Gd2IrPtH4 (space group Amm2), element: H
functional: a learned potential, harmonic, at constant volume, on a structure that the potential relaxed and DFT didn't
harmonic heat capacity at 298 K by a learned potential: 113.6 J/(mol K)

magnesium boron nitride (Mg3BN3) (space group P6<sub>3</sub>/m)
functional: a learned potential, quasi-harmonic to first order, at constant pressure, on a structure that the potential relaxed and DFT didn't
heat capacity at constant pressure at 300 K by a learned potential: 111.3 J/(mol K)